RbGdP$_{4}$O$_{12}$ [#14] / r2SCAN / magnitude of C$_{Q}$(Gd): 320 MHz / position of the highest-frequency peak in the gadolinium NQR spectrum: 180 MHz
LiCuPaS3 [P21/m] / r2SCAN / magnitude of C$_{Q}$(Cu): 1.90 MHz / position of the highest-frequency peak in the copper NQR spectrum: 0.985 MHz
RbPdCr$_{2}$O$_{8}$ [#147] / r2SCAN / magnitude of C$_{Q}$(Cr): 3.40 MHz / position of the highest-frequency peak in the chromium NQR spectrum: 1.72 MHz
YAgO$_{2}$ [#194] / r2SCAN / magnitude of C$_{Q}$(O): 3.83 MHz / position of the highest-frequency peak in the oxygen NQR spectrum: 1.15 MHz
PrNiGa [#62] / r2SCAN / magnitude of C$_{Q}$(Ga): 17.0 MHz / position of the highest-frequency peak in the gallium NQR spectrum: 8.90 MHz
Pb$_{4}$VO$_{5}$(BO$_{3}$) [#14] / r2SCAN / magnitude of C$_{Q}$(B): 2.62 MHz / position of the highest-frequency peak in the boron NQR spectrum: 1.31 MHz
Sr$_{2}$NiIr$_{3}$Sn$_{4}$ [#115] / r2SCAN / magnitude of C$_{Q}$(Ni): 5.38 MHz / position of the highest-frequency peak in the nickel NQR spectrum: 2.69 MHz
CeMgCu2 [P63/mmc] / r2SCAN / magnitude of C$_{Q}$(Cu): 9.18 MHz / position of the highest-frequency peak in the copper NQR spectrum: 4.61 MHz
monoclinic MnH2Se2 [#12] / r2SCAN+rVV10 / magnitude of C$_{Q}$(H): 0.223 MHz / position of the highest-frequency peak in the hydrogen NQR spectrum: 0.167 MHz / zz component of the Se electric-field-gradient tensor in its principal axis system: -4.04 ×10²¹ V/m² / quadrupole asymmetry parameter for selenium: 0.00
Li2NiO2 [Immm] / r2SCAN+U / magnitude of C$_{Q}$(Ni): 85.1 MHz / position of the highest-frequency peak in the nickel NQR spectrum: 42.6 MHz / zz component of the O electric-field-gradient tensor in its principal axis system: -5.88 ×10²¹ V/m² / quadrupole asymmetry parameter for oxygen: 0.43 / magnitude of C$_{Q}$(O): 3.64 MHz / position of the highest-frequency peak in the oxygen NQR spectrum: 1.06 MHz
Dy$_{4}$O$_{4}$(BO$_{3}$)Cl [#14] / r2SCAN / magnitude of C$_{Q}$(Cl): 6.48 MHz / position of the highest-frequency peak in the chlorine NQR spectrum: 3.28 MHz
CaMg$_{2}$OsH$_{8}$ [#164] / r2SCAN / magnitude of C$_{Q}$(Mg): 2.89 MHz / position of the highest-frequency peak in the magnesium NQR spectrum: 0.866 MHz
KTaI3Cl3 [R3m] / r2SCAN+rVV10 / magnitude of C$_{Q}$(Ta): 0.579 MHz / position of the highest-frequency peak in the tantalum NQR spectrum: 0.124 MHz / zz component of the I electric-field-gradient tensor in its principal axis system: 30.2 ×10²¹ V/m² / quadrupole asymmetry parameter for iodine: 0.35 / magnitude of C$_{Q}$(I): 502 MHz / position of the highest-frequency peak in the iodine NQR spectrum: 147 MHz
TiRuAs [#189] / r2SCAN / magnitude of C$_{Q}$(Ru): 34.0 MHz / position of the highest-frequency peak in the ruthenium NQR spectrum: 9.36 MHz
La$_{2}$CuAs$_{3}$O [#62] / r2SCAN / magnitude of C$_{Q}$(O): 0.484 MHz / position of the highest-frequency peak in the oxygen NQR spectrum: 0.145 MHz
LaNiPdGe$_{2}$ [#129] / r2SCAN / magnitude of C$_{Q}$(Ni): 5.19 MHz / position of the highest-frequency peak in the nickel NQR spectrum: 2.60 MHz / zz component of the Pd electric-field-gradient tensor in its principal axis system: 1.33 ×10²¹ V/m² / quadrupole asymmetry parameter for palladium: 0.00 / magnitude of C$_{Q}$(Pd): 21.2 MHz / position of the highest-frequency peak in the palladium NQR spectrum: 6.35 MHz